Simulation summary

## Chevrel-phase Mo$_{3}$S$_{4}$
non-SCC DFTB+LJ (tight binding) results
remark: doubtful: it relaxed to a cell whose proportions differ from the given one's by over 8%
volume of the conventional unit cell (hexagonal axes, Z = 6): 906.8 Å³